Compound & Space group & Theory & Nearest neighbours (Zn–N) [Å] & Nearest neighbours (Hf–N) [Å] & Nearest neighbours (Ca–N) [Å] \\
\hline
CaZnHf₂N₄ & No. 63 & r2SCAN meta-GGA & 1.95 & 2.10 & 2.39 \\